First-principles data

compound	space group	system	functional	remark	result
Cd₂CaCs₂S₄	C2/m	(010) surface, 6.3 Å slab	HSE12	doubtful: the cell's symmetry or starting geometry may have kept it from a lower structure	calculated minimum direct band gap 2.190 eV
NiKF₅	P2₁2₁2₁	-	HSE06	-	calculated E_gap 3.51 eV
SnBaTeO₆	P312	calculated at 300 K	r2SCAN	-	a-axis phonon thermal conductivity κph 8.0 W/mK; lattice contribution to the b-axis thermal conductivity 8.0 W/mK; κ_lat (c axis) 4.0 W/mK
Al₂Au₂Cd₂Sr	R3̄m	-	PET-OMat-S (machine-learned potential)	-	lowest zone-center optical phonon frequency (negative if imaginary) 43.12 cm^-1
C15 Be₂Nb	-	-	r2SCAN	-	11 component of the elastic stiffness tensor in Voigt notation 302 GPa; 12 component of the elastic stiffness tensor in Voigt notation 87.6 GPa; 44 component of the elastic stiffness tensor in Voigt notation 111 GPa
La₂SrO₄	Fd3̄m	valence-band holes	HSE06+SOC	-	Seebeck coefficient S at T = 600 K and doping concentration 1e+18 cm⁻³ 850 μV K⁻¹; Seebeck coefficient S at T = 600 K and doping concentration 1e+19 cm⁻³ 652 μV K⁻¹; Seebeck coefficient S at T = 600 K and doping concentration 1e+20 cm⁻³ 454 μV K⁻¹; Seebeck coefficient S at T = 600 K and doping concentration 1e+21 cm⁻³ 257 μV K⁻¹
petedunnite (ZnCaSi₂O₆)	-	silicon vacancy (VSi)	r2SCAN with HSE06 band edges	-	no. of unpaired e⁻ (charge -4) 0.00
C₁₀H₄I₂O₃	P1̄	-	r2SCAN+rVV10	-	energy above the hull (EAH) 328 meV/atom; cohesion energy 5.27 eV/atom; ρ 2.83 g/cc; formation energy per atom including spin-orbit coupling -0.116 eV/atom
BaRh2Bi2	Fddd	-	r2SCAN+rVV10	-	Vzz at the Bi nucleus 51.9 ×10²¹ V/m²; EFG asymmetry parameter η at the Bi site 0.16; absolute value of the nuclear quadrupole coupling constant of bismuth 529 MHz; highest pure quadrupole resonance frequency of bismuth 88.0 MHz
cubic ZnGa₂O₄(110)/rhombohedral B₆As(101̄1) interface	-	-	r2SCAN+rVV10 with HSE06 band edges	-	VBO (film − the substrate) -1.89 eV; CBO (film − the substrate) -0.864 eV
AlCu₄	P2₁/m	-	r2SCAN	-	plasma frequency 7.60 eV; Fermi-surface rms average of vF 9.72 ×10⁵ m/s; ρλ 8.63 ×10⁻¹⁶ Ω m²; lowest plasma frequency ωp 6.44 eV; largest principal plasma frequency 8.95 eV; ρλ along the most favorable axis 6.34 ×10⁻¹⁶ Ω m²
Co2Ni8Zn	C2/m	-	r2SCAN+SOC	-	magnetic polarization J (spin only) 0.87 T